Calculated properties

- MnPdAs2 (Pmn21): r²SCAN average volume per atom 17.3 Å3/atom
- ZrCuNaS3 (Cmcm, #63): r²SCAN with spin–orbit coupling SOC-induced valence-band spin splitting 0.00 meV, α (VB spin splitting) 0.00 eV Å, magnitude of the conduction-band spin splitting 0.00 meV, conduction band spin splitting parameter αc 0.00 eV Å
- ZnBa3Sb2O9 (P6_3/mmc, #194), p-type carriers: HSE06 with spin–orbit coupling thermopower at 600 K for a doping level of 1e+18 cm⁻³ 791 uV/K, thermopower at 600 K for a doping level of 1e+19 cm⁻³ 593 uV/K, thermopower at 600 K for a doping level of 1e+20 cm⁻³ 395 uV/K, thermopower at 600 K for a doping level of 1e+21 cm⁻³ 197 uV/K
- (10-10)-oriented CuCe3GeS7 surface (P6_3, #173), terminated by S over S and Ce: r²SCAN Δz of surface S (positive away from the slab center) -0.04 Å
- K4BiH (Cmcm): r²SCAN+rVV10 electron effective mass along the c axis 0.35 m_0, electron effective mass me* along the b direction 0.41 m_0, a-axis electron effective mass 0.77 m_0
- Cu2SrGeSe4 (Ama2, #40), small electron polaron: r²SCAN (remark: no self-trapped carrier was found) polaron self-trapping energy 0.00 eV
- GaPt2ScLa (I-4m2, #119): r²SCAN Pt–Ga nearest-neighbor distance 2.67 Å, Sc–Pt nearest-neighbor distance 2.67 Å, La–Pt nearest-neighbor distance 3.24 Å
- HgMgGe2P4 (I-4, #82), -1.2% uniaxial strain along [001]: GGA-PBEsol orientationally averaged effective hole mass (harmonic average) 0.231 m_0, median optical excitation energy 3.451 eV, energy relative to the unstrained structure 0.545 meV/atom, axial stress under uniaxial loading (tensile positive) -0.617 GPa
- KCoBr2F (P21/m): r²SCAN+U+rVV10 electric field gradient Vzz at K 2.13 ×10²¹ V/m², K-site field-gradient asymmetry parameter 0.13, K NQCC (absolute value) 3.11 MHz, highest zero-field quadrupole resonance frequency of the K nuclei 1.56 MHz, electric field gradient Vzz at Co -8.64 ×10²¹ V/m², Co-site field-gradient asymmetry parameter 0.62
- Y2SrO4 (Cmcm, #63), manganese substitutional on yttrium: r²SCAN with HSE06 band edges (remark: further charges may be stable) (0/-1) CTL above the VBM 2.97 eV, (0/-1) CTL below the CBM 1.73 eV
- Sr2SbBr (R-3m, #166): r²SCAN average volume per atom 37.1 Å3/atom
- TiNiCoTa (F-43m, #216): BLYP net magnetic moment μ 0.19 Bohr magnetons per atom
- Ni2Zn2Al (Imma): r²SCAN occupation n_3d per Ni atom 9.0, barycentre of the filled part of the Ni 3d band referenced to the Fermi energy -2.20 eV, occupation n_3d per Zn atom 10, barycentre of the filled part of the Zn 3d band referenced to the Fermi energy -7.47 eV, occupation n_3p per Al atom 2.8, barycentre of the filled part of the Al 3p band referenced to the Fermi energy -4.06 eV
- InCu2Yb2 (P4/mbm, #127): r²SCAN colour parameter L* 82, a* coordinate in CIELAB color space 1, colour coordinate b* 7, CIE 1976 a,b chroma 7
- Hg3BeS4 (I-42m), at 300 K: r²SCAN lattice thermal conductivity κL in the a direction 0.65 W/(m K), b-direction phonon thermal conductivity kph 0.65 W/(m K), phonon thermal conductivity parallel to c 0.54 W/(m K)
- Mg24Tm5 (I-43m, #217): r²SCAN ΔEf -0.04 eV per atom
- La3Pt4Al7 (C2/m): r²SCAN Bader volume averaged over La sites 20.7 Å^3, Bader volume averaged over Pt sites 33.2 Å^3, Bader volume averaged over Al sites 11.5 Å^3
- NiAl(110) on a SrHfO3(001) substrate: r²SCAN+rVV10 (remark: this method failed a lab check: a work of adhesion's change between two substrates) reversible work per unit area to separate the interface into two free surfaces 1.55 J/m2, work of adhesion Wad (at most 2γ_metal) 1.55 J/m2, contact angle 103 degrees
- Ti2CrPd (P4/mmm): r²SCAN net magnetic moment μ 0.08 Bohr magnetons per atom
- SnInCuS4 (P4_322, #95): r²SCAN+rVV10 shear modulus 36 GPa, Young's modulus 94 GPa
- (100)-oriented ordered W0.5Mo0.5 surface (P4/nmm, #129), 6.7 Å film: LDA D(E) averaged from about 0.2 eV below to about 0.2 eV above EF 0.869 states/eV per atom
- wurtz-stannite GaCd2AgS4, gallium antisite on the cadmium site, in the growth that favours it most: r²SCAN with HSE06 band edges (remark: further charges may be stable) formation energy with the Fermi level at midgap 0.05 eV
- TiRb2Br5Cl (I4mm, #107): HSE calculated smallest direct band-gap energy Eg,dir 2.61 eV, calculated band gap including spin-orbit coupling 2.50 eV
- SnSe2/ZrNCl vdW heterojunction: r²SCAN+rVV10 Eb 12.1 meV/Å², vertical distance between the layers 3.46 Å, interface dipole 0.0560 eV
- P4/nmm TmOI(001) on R-3 Ba2BiSbO6(01-12): r²SCAN+rVV10 minimum interfacial distance 3.28 Å
- BaLaPt2 (R-3m): r²SCAN dip position in the reflection spectrum 570 nm, reflectance at the dip 32 %
- ordered W0.75Mo0.25Ta2 (Immm, #71), at 8 GPa: N12 average volume per atom 16.4 Å3/atom
- Cr12Al2Zn3Se24 (I-4m2, #119): r²SCAN VB effective density of states at 300 K 3.6e+20 per cm³, separation of the two highest valence bands in the VBM spin channel 0.00 eV, energy separation between the spin-up and spin-down valence-band maxima 0.15 eV
- La6Ru2Ag (C2/m): r²SCAN σ_abs/V for a small spherical nanoparticle in water at λ = 400–700 nm 14 μm²/μm³, σ_abs/V for a small spherical nanoparticle in water at λ = 700–1350 nm 5.0 μm²/μm³
- VTaMg2O6 (R3, #146), at 300 K: r²SCAN+U lattice thermal conductivity κL in the a direction 6.9 W/(m K), b-direction phonon thermal conductivity kph 6.9 W/(m K), phonon thermal conductivity parallel to c 6.6 W/(m K)
- TiGa2F6 (C2/m, #12): r²SCAN+U+rVV10 average electron effective mass 17.00 m_0
- Zn2Pt9Hf (P4/mmm, #123): r²SCAN interband contribution to ε2 at 0.5 eV 50, interband contribution to ε2 at 0.75 eV 40, interband contribution to ε2 at 1 eV 39, interband contribution to ε2 at 1.25 eV 29, interband contribution to ε2 at 1.5 eV 23, interband contribution to ε2 at 2 eV 29